DFT results

Formula	Symmetry	Functional	Result
NiTaS5	Cmcm, no. 63	r²SCAN+rVV10	r.m.s. amplitude of vibration of sulfur parallel to the a axis at 298 K 0.085 Å; b-axis RMS displacement of S at 298 K 0.098 Å; rms displacement of S along c at 298 K 0.093 Å
ZnBeS2	Cm	r²SCAN	r.m.s. amplitude of vibration of zinc parallel to the a axis at 298 K 0.095 Å; b-axis RMS displacement of Zn at 298 K 0.094 Å; rms displacement of Zn along c at 298 K 0.091 Å; r.m.s. amplitude of vibration of beryllium parallel to the a axis at 298 K 0.090 Å; b-axis RMS displacement of Be at 298 K 0.093 Å; rms displacement of Be along c at 298 K 0.091 Å
SnZnMgO4	Imma, no. 74	r²SCAN	r.m.s. amplitude of vibration of magnesium parallel to the a axis at 298 K 0.071 Å; b-axis RMS displacement of Mg at 298 K 0.073 Å; rms displacement of Mg along c at 298 K 0.072 Å; r.m.s. amplitude of vibration of zinc parallel to the a axis at 298 K 0.077 Å; b-axis RMS displacement of Zn at 298 K 0.072 Å; rms displacement of Zn along c at 298 K 0.073 Å
Ga2MgTe4	I-42m, no. 121	r²SCAN+rVV10	rms displacement of Mg along c at 298 K 0.126 Å; root mean square atomic displacement (Mg, ⊥ c, 298 K) 0.135 Å; rms displacement of Ga along c at 298 K 0.128 Å; root mean square atomic displacement (Ga, ⊥ c, 298 K) 0.117 Å; rms displacement of Te along c at 298 K 0.119 Å; root mean square atomic displacement (Te, ⊥ c, 298 K) 0.118 Å
MnInGaF6	P312	r²SCAN+U	rms displacement of Mn along c at 298 K 0.182 Å; root mean square atomic displacement (Mn, ⊥ c, 298 K) 0.124 Å; rms displacement of In along c at 298 K 0.190 Å; root mean square atomic displacement (In, ⊥ c, 298 K) 0.186 Å; rms displacement of Ga along c at 298 K 0.165 Å; root mean square atomic displacement (Ga, ⊥ c, 298 K) 0.121 Å
Cs2LiNdB2O6	Pbcm, no. 57	r²SCAN	r.m.s. amplitude of vibration of cesium parallel to the a axis at 298 K 0.154 Å; b-axis RMS displacement of Cs at 298 K 0.107 Å; rms displacement of Cs along c at 298 K 0.132 Å; r.m.s. amplitude of vibration of lithium parallel to the a axis at 298 K 0.100 Å; b-axis RMS displacement of Li at 298 K 0.127 Å; rms displacement of Li along c at 298 K 0.107 Å
CrAsSe3	Pnma, no. 62	r²SCAN+rVV10	r.m.s. amplitude of vibration of chromium parallel to the a axis at 298 K 0.099 Å; b-axis RMS displacement of Cr at 298 K 0.079 Å; rms displacement of Cr along c at 298 K 0.101 Å; r.m.s. amplitude of vibration of arsenic parallel to the a axis at 298 K 0.126 Å; b-axis RMS displacement of As at 298 K 0.104 Å; rms displacement of As along c at 298 K 0.157 Å
wurtzite InP	P6_3mc, no. 186	r²SCAN+rVV10	rms displacement of In along c at 298 K 0.100 Å; root mean square atomic displacement (In, ⊥ c, 298 K) 0.101 Å; rms displacement of P along c at 298 K 0.092 Å; root mean square atomic displacement (P, ⊥ c, 298 K) 0.096 Å
cuspidine-type Ga2Gd4O9	-	r²SCAN	r.m.s. amplitude of vibration of gadolinium parallel to the a axis at 298 K 0.067 Å; b-axis RMS displacement of Gd at 298 K 0.069 Å; rms displacement of Gd along c at 298 K 0.075 Å; r.m.s. amplitude of vibration of gallium parallel to the a axis at 298 K 0.071 Å; b-axis RMS displacement of Ga at 298 K 0.067 Å; rms displacement of Ga along c at 298 K 0.066 Å
AlAg2F5	Immm, no. 71	r²SCAN	r.m.s. amplitude of vibration of fluorine parallel to the a axis at 298 K 0.121 Å; b-axis RMS displacement of F at 298 K 0.129 Å; rms displacement of F along c at 298 K 0.137 Å
Ru2O3F3	R-3, no. 148	r²SCAN	rms displacement of Ru along c at 298 K 0.061 Å; root mean square atomic displacement (Ru, ⊥ c, 298 K) 0.060 Å; rms displacement of O along c at 298 K 0.092 Å; root mean square atomic displacement (O, ⊥ c, 298 K) 0.086 Å; rms displacement of F along c at 298 K 0.094 Å; root mean square atomic displacement (F, ⊥ c, 298 K) 0.100 Å
ZnBaTe2O7	Ama2, no. 40	r²SCAN	r.m.s. amplitude of vibration of barium parallel to the a axis at 298 K 0.092 Å; b-axis RMS displacement of Ba at 298 K 0.093 Å; rms displacement of Ba along c at 298 K 0.084 Å; r.m.s. amplitude of vibration of zinc parallel to the a axis at 298 K 0.075 Å; b-axis RMS displacement of Zn at 298 K 0.088 Å; rms displacement of Zn along c at 298 K 0.078 Å